Simulation summary

We ran PBEsol+DMFT on Mg-site Nb in MgGeAs2 in I-42d, #122 (site fraction 1/10) and found that its max. long-lived d moment (PM state) is 1.058 μB and its largest instantaneous d-shell magnetic moment is 1.895 μB.

We ran GGA-PBEsol on MoMn2Al in Fm-3m (-1.5% biaxial strain in the (001) plane) and found that its lowest Γ-point phonon frequency excluding acoustic modes (imaginary reported as negative) is 198.7 cm⁻¹.

When tetragonal AgLaOS(001) deposited on 1:2 ordered perovskite Ba3MgNb2O9(01-11) is calculated with r2SCAN+rVV10, the work of interfacial separation is 1.31 J m⁻², the smallest cross-interface atomic separation is 2.16 Å and the interface dipole potential is 1.85 eV.

We ran spin-polarised G₀W₀@HSE06 on Ag2RuCO2F6 in P-1, #2 (start: HSE06) and found that its HSE06+G0W0 offset of the lowest empty d level above the conduction band minimum is 0.00 eV.

When Cu8Ge in I4/mmm is calculated with GGA-PBEsol, the lattice parameter a is 7.626 Å and the cell length c is 3.621 Å.

We ran vdW-DF-C09 on ordered CaS0.5Te0.5 in P4/mmm, #123 and found that its lowest Γ-point phonon frequency excluding acoustic modes (imaginary reported as negative) is 65.45 cm⁻¹.

We ran HSE06+SOC on electrons in B6P in R-3m and found that its maximum PF/τ at 300 K is 11 ×10¹⁰ W/(m K² s), its maximum PF/τ at 600 K is 29 ×10¹⁰ W/(m K² s) and its maximum PF/τ at 900 K is 55 ×10¹⁰ W/(m K² s).

When Sc5Co in C2/m, #12 is calculated with r²SCAN, the μ0M is 0.079 T and the P(EF) is 34 %.

When ordered Hf0.5Zr0.5 in Pmma, #51 is calculated with r²SCAN, the bulk elastic modulus is 103 GPa.

As measured, NaNO2 (Imm2) has a formation enthalpy of -359 kJ/mol (rhombic, 298 K). When NaNO2 in Imm2 is calculated with r2SCAN0, the E_form is -0.89 eV atom⁻¹.

As measured, SnO2 (P42/mnm) has a band gap of 3.5 eV (approximate). As measured, SnO2 (tetragonal, P42/mnm) has a density of 7 g/cm³. We ran HSE06 on anatase-type SnO2 and found that its calculated direct band gap is 3.95 eV, its D_calc is 6.17 g/cm3 and its energy relative to competing phases is 67 meV per atom.

We ran HSE12s on a 2D sheet of LaFAt2 in R3m, #160 (layer count 4) and found that its calculated direct band gap is 3.099 eV.

When Li8As2Po in Immm, #71 is calculated with r²SCAN, the r2SCAN band gap before spin-orbit correction is 1.54 eV.

When La2Rh4Zn5In in Cmmm is calculated with GGA-PBEsol (remark: doubtful: the cell and its end members may not have kept one structure), the energy relative to the composition-weighted average of LaRh2Zn3 and LaRh2In3 in their P6/mmm forms is 5.147 meV per atom.

When unstrained SiC (6H, P63mc) is measured, the hole mass is 1 m_e. When SiC in P3m1, #156 (-1% strain applied along the [1-100] axis) is calculated with PBEsol+D3(BJ), the hole effective mass mh* harmonically averaged over directions is 0.654 mₑ.

We ran r²SCAN on Pd5Pt6Ag in Immm and found that its worst-axis resistivity scaling figure of merit ρ0 × λ is 7.94 ×10⁻¹⁶ Ω m² and its transport spin polarization Pt is 8 %.

When Sc4SnAsTe2 in P2/m, #10 is calculated with GGA-PBEsol, the E_form is -1.13 eV atom⁻¹.

When C28H24N2O4Te4 in P-1, #2 is calculated with rVV10 (remark: doubtful), the hole effective mass mh* harmonically averaged over directions is 1.538 mₑ.

We ran r2SCAN+U on K4VF6 in R-3c, #167 and found that its mean atomic volume is 16.7 Å³ per atom.

When a Mg vacancy in ordered Mg0.75Zn0.25O in P-43m, #215 (in the growth limit that most favours this defect) is calculated with r2SCAN with HSE06 band edges, the E_form (EF at midgap) is 3.60 eV.

We ran r²SCAN on LaMn2B6 in Immm, #71 and found that its electronic density of states at the Fermi level N(EF) is 0.25 per eV per atom.

We ran r²SCAN on TiRu7O16 in Immm, #71 and found that its electronic density of states at the Fermi level N(EF) is 0.31 per eV per atom.

We ran r2SCAN shifted to the HSE06 gap on Bi2MgZrO6 in R3, #146 and found that its E_onset (direct absorption, α = 1/μm) is 4.34 eV, its calculated absorption onset energy minus bandgap is 0.07 eV, its E_onset (direct absorption, α = 10/μm) is 4.44 eV, its 589 nm absorption coefficient due to k-conserving transitions is 0.00 per μm and its ideal solar cell efficiency for a 0.5 μm thick absorber with direct absorption only is 0.0 %.

When MnPt6In in P4/mmm, #123 is calculated with SevenNet-0 (machine-learned potential), the GH is 43.06 GPa, the Young's modulus (Voigt–Reuss–Hill average) is 120.6 GPa, the C11 is 244.1 GPa, the C12 is 189.2 GPa, the C13 is 179.7 GPa and the C33 is 229.6 GPa.

In the lab, HfTe5 (Cmcm) shows a density of 6.858 g/cm³ (X-ray lattice constants). When HfTe5 in Cmcm, #63 is calculated with r2SCAN+rVV10, the D_calc is 6.70 g/cm3, the energy relative to competing phases is -15 meV per atom, the E_coh is 3.69 eV atom⁻¹ and the Fermi-level density of states is 0.04 per eV per atom.

When ScZr5Zn4 in P4/mmm, #123 is calculated with r²SCAN, the electronic density of states at the Fermi level N(EF) is 0.45 per eV per atom.

We ran r²SCAN on WNiRh2 in Pmmn, #59 and found that its reflectivity for light of wavelength 450 nm is 64 %, its reflectivity for light of wavelength 550 nm is 60 %, its reflectivity for light of wavelength 633 nm is 61 % and its reflectivity for light of wavelength 650 nm is 60 %.

We ran r²SCAN on amorphous Si79Y11Sr10 oxide (remark: a learned potential made the glass) and found that its formation energy is -3.055 eV atom⁻¹.

We ran r²SCAN on MgAg2Al in P4/mmm, #123 and found that its average Mg Bader charge is 1.59 e, its average Ag Bader charge is -1.23 e and its average Al Bader charge is 0.88 e.

When Hf2S in P63/mmc (+1.5% biaxial strain in the (0001) plane) is calculated with MS-B86bl, the D(E) averaged from about 0.2 eV below to about 0.2 eV above EF is 0.391 states/eV per atom, the strain energy per atom is 5.716 meV per atom and the direction-averaged in-plane stress σip (positive for tension) is 3.370 GPa.

When a (10-10) slab of WNi2 in P6/mmm, #191 (14.0 Å thin film) is calculated with r²SCAN, the D(E) averaged from about 0.2 eV below to about 0.2 eV above EF is 0.802 states/eV per atom.

When Ba2AuZn in P4/mmm, #123 is calculated with r²SCAN, the real relative permittivity (n² − k²) at 633 nm is -2.7 and the imaginary part of the dielectric function at 633 nm is 6.2.